DFT results

At the r2SCAN level, rhombohedral Ca2Hf7O16 in R-3 shows an entropy of lattice vibrations at 50 K of 30 J/(mol K), an entropy of lattice vibrations at 100 K of 123 J/(mol K), an entropy of lattice vibrations at 200 K of 325 J/(mol K), an entropy of lattice vibrations at 298 K of 497 J/(mol K), an entropy of lattice vibrations at 600 K of 875 J/(mol K) and an entropy of lattice vibrations at 1000 K of 1178 J/(mol K).

At the r2SCAN level, monoclinic GdKO12P4 in C2/c shows an entropy of lattice vibrations at 50 K of 31 J/(mol K), an entropy of lattice vibrations at 100 K of 92 J/(mol K), an entropy of lattice vibrations at 200 K of 214 J/(mol K), an entropy of lattice vibrations at 298 K of 319 J/(mol K), an entropy of lattice vibrations at 600 K of 554 J/(mol K) and an entropy of lattice vibrations at 1000 K of 761 J/(mol K).